Calculated properties

BeGeAs2 [Pca21] | r²SCAN | G 58 GPa | elastic modulus 139 GPa
Bi6ZnO4(AsO4)4 [P1] | r²SCAN | G 31.9 GPa | elastic modulus 80.9 GPa | Poisson's ratio ν 0.27 | D_calc 7.27 g/cc | bulk modulus 55.3 GPa | universal elastic anisotropy index 1.4